DFT results

Formula	Method	Remark	Result
amorphous Al75Zr25 oxide	r²SCAN	a learned potential made the glass	DC dielectric constant 12.232
a-ITZO (In:Zn:Sn = 87:7:6)	r²SCAN	a learned potential made the glass	DC dielectric constant 15.109
amorphous silicon-arsenic-selenium (21 at.% Si, 46 at.% As and 33 at.% Se)	r²SCAN	a learned potential made the glass	DC dielectric constant 9.058
a-Si19.7Mg9.5Ti7.3O63.5	r²SCAN	a learned potential made the glass	DC dielectric constant 7.879
a-Ga21.7Al8.5W4.8Sn1.8O63.2	r²SCAN	a learned potential made the glass	DC dielectric constant 10.356
a-Nb9.4Ti8.5Ta8.1La5.3O68.7	r²SCAN	a learned potential made the glass	DC dielectric constant 24.467
amorphous germanium-antimony-selenium-sulfur (40 at.% Ge, 13 at.% Sb, 24 at.% Se and 23 at.% S)	r²SCAN	a learned potential made the glass	DC dielectric constant 19.430
amorphous germanium-tellurium-selenium-sulfur (27 at.% Ge, 24 at.% Te, 21 at.% Se and 28 at.% S)	r²SCAN	a learned potential made the glass	DC dielectric constant 10.294
amorphous germanium-phosphorus-tellurium-sulfur (13 at.% Ge, 10 at.% P, 37 at.% Te and 40 at.% S)	r²SCAN+rVV10	a learned potential made the glass; the alloy has partly unmixed	relative permittivity εr (static) 14.5
a-In20.6Sn16.2O63.2	r²SCAN	a learned potential made the glass	DC dielectric constant 15.113
amorphous Si86Na14 oxide	r²SCAN	a learned potential made the glass	DC dielectric constant 4.555
amorphous germanium-arsenic-tellurium (25 at.% Ge, 15 at.% As and 60 at.% Te)	r²SCAN	a learned potential made the glass	DC dielectric constant 22.484
a-Al29Si7.3Zr1.9O61.8	r²SCAN	a learned potential made the glass	DC dielectric constant 8.377
a-Si36.4B5.4O12.2N45.9	r²SCAN	a learned potential made the glass	DC dielectric constant 7.622